First-principles data

Within r²SCAN, Ba2RuNbO6 (Fm-3m) is found to have a total spin moment of 1.0 μB per formula unit.
GaS (Pnnm) was studied in r²SCAN, where its total magnetic moment per formula unit equals 0.00 μB.
Hf3GeN2 (P63/mmc) was studied in r²SCAN, where its net moment per formula unit equals 0.00 μB.
Within r²SCAN, CoPdAu2In (P3m1) is found to have a net magnetisation of 0.00 μB per formula unit.
Mn2FeCoAl8 (I4/mmm) was studied in MS0 (remark: another spin order may be lower), where its net magnetisation equals 3.21 μB per formula unit.
Mg4TeS3 (R3m) was studied in r2SCAN+rVV10, where its magnetic moment equals 0.00 μB/formula unit.
Within r²SCAN, Sc8RuSn2 (Immm) is found to have a total magnetic moment per formula unit of 4.68 μB.
Li2CuSb (F-43m) was studied in HSE, where its magnetic moment equals 0.00 μB per formula unit.
Within r²SCAN, BaAlSn3 (P3) is found to have a total magnetic moment per formula unit of 0.00 μB.
awaruite (FeNi3) was studied in r²SCAN, where its total spin moment equals 5.31 μB/formula unit.
Within GGA-PBE, Cs7Li2Si2O8 (P-1) is found to have a total magnetic moment of 0.00 μB per formula unit.
FeCo2Sn (P4/mmm) was studied in GGA-PBEsol (remark: another spin order may be lower), where its total spin moment equals 5.25 μB per formula unit.